Computed values

tetragonal Be2NaRbP2 (space group P4mm, no. 99) was studied in r2SCAN, where its volume of the unit cell equals 119.5 Å³ and its number of formula units Z equals 1.
Within PET-OMat-S (machine-learned potential), tetragonal SiSn (space group I-4m2, no. 119) is found to have a volume of the unit cell of 87.87 Å³, a number of formula units Z of 2 and a volume per atom of 21.97 Å³.